First-principles data

According to r2SCAN, Pd6BePb (space group P4/mmm) has a volume of the unit cell (Z = 1) of 121.6 Å³ and a volume per atom of 15.20 Å³.
At the MACE-MPA-0 (machine-learned potential) level, CdMg6Se2Te5 (space group R3m) shows a unit cell volume (hexagonal axes, 42 atoms) of 1367 Å³ and a volume per atom of 32.55 Å³.
At the r2SCAN level, Th4Ni3Ir (space group Pmc21) shows a unit-cell volume (16 atoms) of 353.9 Å³.
At the r2SCAN+SOC level, WTaRh6 (space group P-6m2) shows a cell volume (8 atoms) of 113.8 Å³.
According to PBEsol, Ba2AlBiO6 (space group Fm-3m) has a cell volume V of 532.8 Å³, a number of formula units Z of 4 and a volume per atom of 13.32 Å³.
At the SevenNet-l3i5 (machine-learned potential) level, KCuO (space group Cmcm) shows a unit-cell volume of 264.2 Å³ and a number of formula units Z of 4.
At the PBEsol level, CoMoN2 (space group P63mc) shows a conventional cell volume (Z = 2) of 77.11 Å³.
At the r2SCAN level, LaTa4N4 (space group I4/m) shows a volume of the unit cell (18 atoms) of 235.1 Å³ and a volume per atom of 13.06 Å³.
At the HSE06+D3 level, CTe2 (space group P42/mnm) shows a cell volume V (Z = 2) of 244.8 Å³.
According to PW91, Mg3S2Se (space group P3m1) has a unit cell volume (Z = 1) of 149.0 Å³ and a volume per atom of 24.83 Å³.
At the PBEsol level, Pb2LuNbO6 (space group Fm-3m) shows a cell volume (40 atoms) of 563.2 Å³.
At the PBEsol level, KMnTe2 (space group I-4m2) shows a conventional cell volume (8 atoms) of 250.3 Å³ and a volume per atom of 31.29 Å³.
According to r2SCAN+rVV10, Ge2AsTe3 (space group Immm) has a volume of the conventional unit cell of 307.1 Å³ and a number of formula units Z of 2.
According to r2SCAN+D4, Sb2Te3 (space group C2/m) has a conventional cell volume (Z = 4) of 672.4 Å³.
At the r2SCAN+rVV10 level, AgMo6Se6 (space group C2/m) shows a volume of the conventional unit cell of 559.0 Å³ and a number of atoms in the cell of 26.
According to BLYP, 3R beta-CuCNS has a unit-cell volume (hexagonal axes) of 224.1 Å³ and a number of formula units Z of 3.
According to PBEsol, InGaBi2 (space group P3m1) has a cell volume of 139.0 Å³ and a number of formula units Z of 1.
At the r2SCAN+rVV10 level, monoclinic SiAs (space group C2/m) shows a unit-cell volume (24 atoms) of 548.9 Å³ and a volume per atom of 22.87 Å³.
According to PBE, LaInGe (space group P63/mmc) has a unit cell volume (Z = 2) of 159.8 Å³.
According to PET-OMat-S (machine-learned potential), Sc4NiPt3Cu4Sn4 (space group P-43m) has a unit cell volume of 271.2 Å³ and a number of atoms in the cell of 16.
At the r2SCAN+rVV10 level, NaTlSe2 (space group R-3m) shows a conventional cell volume (hexagonal axes) of 299.3 Å³, a number of formula units Z of 3 and a volume per atom of 24.94 Å³.
According to r2SCAN+rVV10, ThPd2GeSi (space group I4mm) has a volume of the conventional unit cell (Z = 2) of 181.9 Å³.
At the EAM (force field) level, TaWAl6 (space group P4/mmm) shows a conventional cell volume of 132.6 Å³, a number of atoms in the cell of 8 and a volume per atom of 16.57 Å³.
According to rev-vdW-DF2, Cs3Li2GeAsP2 (space group Cmcm) has a volume of the unit cell (Z = 4) of 1081 Å³ and a volume per atom of 30.03 Å³.
At the r2SCAN level, rock-salt GaAs shows a cell volume (8 atoms) of 151.2 Å³.
At the HSE06+D3 level, B2 YIr shows a cell volume of 37.78 Å³ and a number of atoms in the cell of 2.
According to r2SCAN+rVV10, CsHf6Te2Se2 (space group P-4m2) has a conventional cell volume of 305.2 Å³ and a number of atoms in the cell of 11.
According to HSE06, ScCuSn (space group P63mc) has a volume of the conventional unit cell of 115.1 Å³ and a number of formula units Z of 2.
According to PBE, Sr2RuSnO6 (space group Fm-3m) has a unit cell volume of 529.5 Å³ and a number of atoms in the cell of 40.
According to PBEsol, B2NP (space group Pmc21) has a volume of the unit cell of 68.60 Å³, a number of formula units Z of 2 and a volume per atom of 8.575 Å³.
According to PET-OMat-S (machine-learned potential), Sc5AlN6 (space group C2/m) has a cell volume V of 265.5 Å³ and a number of atoms in the cell of 24.
At the r2SCAN+U level, LiMn3O2F3 (space group P-4m2) shows a unit cell volume (Z = 2) of 217.8 Å³.